compound; space group; system; method; direction-averaged surface stress (tensile positive) [N/m]
trigonal As4 Ca1 Mg5; P-3m1, no. 164; (0001) surface plane, terminated by half a plane of Mg, with As beneath; r2SCAN; -1.6